Computed values

## InAs
DFT (PBE) results
unit cell volume: 236.7 Å³
number of atoms in the cell: 8

## PtBa₂H₄ (Pmmn)
r²SCAN+rVV10 results
unit cell volume: 259.0 Å³
number of atoms in the cell: 14
volume per atom: 18.50 Å³

## cubic TaC
r2SCAN meta-GGA results
unit cell volume: 88.85 Å³
number of atoms in the cell: 8

## Ru₂SrO₆ (P-31m)
DFT (PBEsol) results
unit cell volume: 121.2 Å³
number of formula units Z: 1
volume per atom: 13.46 Å³

## HfTaCAs (P-6m2)
r2SCAN meta-GGA results
unit cell volume: 118.9 Å³
number of atoms in the cell: 8

## Mo₂NbN₃ (P-3m1)
MACE-MPA-0 (machine-learned potential) results
unit cell volume (Z = 2): 123.6 Å³
volume per atom: 10.30 Å³

## MnFe2Al (I4/mmm)
DFT-LDA results
remark: doubtful
unit cell volume: 84.66 Å³
number of formula units Z: 2

## MnO2 (Fd-3m)
PET-OMat-S (machine-learned potential) results
unit cell volume (Z = 16): 555.7 Å³
volume per atom: 11.58 Å³